First-principles data

| Crystal | Symmetry | Functional | Remark | Net magnetic moment [μB per formula unit] |
|---|---|---|---|---|
| Cr1 S4 Se2 V2 | No. 156 | rMS-RPBEl | another spin order may be lower | 1.86 |